Task: estimate the r2SCAN+rVV10 result for KCaIBr2 (Cmcm).
Answer: energy spacing of the two uppermost valence bands 0.00 eV

Q: What does r2SCAN+rVV10 give for RbInI4 (R3c)?
A: The energy spacing of the two uppermost valence bands is 0.00 eV.